{"formula": "tricopper silicide (Cu3Si)", "sg": "Pm-3m", "xc": "r2SCAN", "isochoric molar heat capacity at 50 K [J/(mol K)]": 22.0, "isochoric molar heat capacity at 100 K [J/(mol K)]": 58.0, "isochoric molar heat capacity at 200 K [J/(mol K)]": 85.2, "isochoric molar heat capacity at 298 K [J/(mol K)]": 92.8, "isochoric molar heat capacity at 600 K [J/(mol K)]": 98.0, "isochoric molar heat capacity at 1000 K [J/(mol K)]": 99.2}
{"formula": "Ca3V2O3S4", "sg": "P6_3", "xc": "r2SCAN", "isochoric molar heat capacity at 50 K [J/(mol K)]": 54, "isochoric molar heat capacity at 100 K [J/(mol K)]": 138, "isochoric molar heat capacity at 200 K [J/(mol K)]": 222, "isochoric molar heat capacity at 298 K [J/(mol K)]": 254, "isochoric molar heat capacity at 600 K [J/(mol K)]": 284, "isochoric molar heat capacity at 1000 K [J/(mol K)]": 294}
{"formula": "La3Ru2Ga4", "sg": "C2/m", "xc": "r2SCAN", "convex hull distance ΔE_hull [meV/atom]": 71, "cohesive energy [eV/atom]": 4.57, "density of states at the Fermi level [per eV per atom]": 0.44, "Sommerfeld parameter γ from the bare DOS at EF [mJ/(mol K²)]": 9.45, "crystallographic density Dx [g/cc]": 7.44}
{"formula": "HfTaSb", "sg": "I4/mmm", "xc": "r2SCAN", "convex hull distance ΔE_hull [meV/atom]": 17, "cohesive energy [eV/atom]": 6.03, "density of states at the Fermi level [per eV per atom]": 0.40, "Sommerfeld parameter γ from the bare DOS at EF [mJ/(mol K²)]": 2.79, "crystallographic density Dx [g/cc]": 12.84, "energy of formation including the spin-orbit interaction [eV/atom]": -0.414}
{"formula": "SrPdAuGa2", "sg": "P4/nmm", "xc": "r2SCAN", "convex hull distance ΔE_hull [meV/atom]": 0.0, "cohesive energy [eV/atom]": 3.71, "density of states at the Fermi level [per eV per atom]": 0.39, "Sommerfeld parameter γ from the bare DOS at EF [mJ/(mol K²)]": 4.55, "crystallographic density Dx [g/cc]": 8.52, "energy of formation including the spin-orbit interaction [eV/atom]": -0.724}
{"formula": "Zr2CoGa3", "sg": "Cm", "xc": "r2SCAN", "convex hull distance ΔE_hull [meV/atom]": 50, "cohesive energy [eV/atom]": 4.65, "density of states at the Fermi level [per eV per atom]": 0.48, "Sommerfeld parameter γ from the bare DOS at EF [mJ/(mol K²)]": 6.78, "crystallographic density Dx [g/cc]": 7.49}
{"formula": "Ni2CuTe6", "sg": "C2/m", "xc": "PBEsol+DMFT", "electronic specific heat coefficient [mJ/(mol K²)]": 12.753}
{"formula": "CdSb2", "sg": "I4_122", "xc": "r2SCAN", "lowest zone-center optical phonon frequency (negative if imaginary) [cm^-1]": 37.59, "directionally averaged linear coefficient of thermal expansion (CTE) at 300 K [10⁻⁶/K]": 9.003, "heat-capacity-weighted average of the mode Grüneisen parameters at 300 K": 0.719, "isobaric heat capacity at 300 K [J/(mol K)]": 73.50, "entropy (298.15 K) [J/(mol K)]": 140.43}